DFT results

HSE06+D3 gives Al₂Bi₃GaMo₂Se₁₃ [P312] a magnetic moment of 0.00 μB per formula unit.
DFT (PBE) predicts that silicon(IV) oxide [Imm2] has a magnetic moment of 0.00 μB per formula unit.
r2SCAN meta-GGA predicts that Th5Co2Pd13 [C2/m] has a magnetic moment of 0.00 μB per formula unit.
r2SCAN meta-GGA predicts that intermetallic Sr₂AuGa₃ [Pmm2] has a magnetic moment of 0.00 μB per formula unit.